formula	space group	method	result
Nb₄ZnGaC₂	P6̄m2	r²SCAN	cell volume 116.2 Å³; number of formula units Z 1
La3Ga	Pm-3m	r²SCAN	volume of the conventional unit cell (Z = 1) 120.6 Å³
Y₂NiAl₄Si₂	I4/mmm	r²SCAN	conventional cell volume 322.2 Å³; number of formula units Z 2; volume per atom 17.90 Å³
Hf₃TiC₂Se₂	P3̄m1	PBEsol	volume of the conventional unit cell 237.6 Å³; number of formula units Z 2; volume per atom 14.85 Å³
NaCl-type mercury(II) selenide	-	PBE	unit cell volume (Z = 4) 194.6 Å³
LiAg₃Cl₂Br₂	P4mm	PET-OMAD-S (machine-learned potential)	cell volume (Z = 1) 169.4 Å³; volume per atom 21.17 Å³
In2SnTeO8	Cmmm	r²SCAN+D3(BJ)-ATM	unit-cell volume 295.6 Å³; number of atoms in the cell 24
Ag₂Nb₂S₅	Cmcm	r²SCAN+rVV10	conventional cell volume 720.7 Å³; number of formula units Z 4; volume per atom 20.02 Å³
TiTaSi₄	C2/m	PBEsol	conventional cell volume (24 atoms) 344.5 Å³
Y₂Fe₃Ir₂B₄	Fmmm	r²SCAN	volume of the unit cell 573.8 Å³; number of formula units Z 4; volume per atom 13.04 Å³
LaSb₂ (lanthanum diantimonide)	P4/nmm	N12	unit cell volume 172.6 Å³; number of formula units Z 2
Mg₂Cd₂HgSe₅	Imm2	vdW-DF3-opt2	conventional cell volume 561.6 Å³; number of formula units Z 2; volume per atom 28.08 Å³
Ta₂ZrC₂Si	I4mm	PBEsol	unit cell volume (12 atoms) 167.2 Å³; volume per atom 13.94 Å³
orthorhombic beryllium silicon nitride	-	r²SCAN	unit-cell volume 133.6 Å³; number of formula units Z 4
Zr₄VMo₅Ir₂	Amm2	r²SCAN	unit cell volume 421.4 Å³; number of atoms in the cell 24
GaAl4P2As3	I-4m2	r²SCAN+D3(BJ)	unit cell volume 431.2 Å³; number of formula units Z 2; volume per atom 21.56 Å³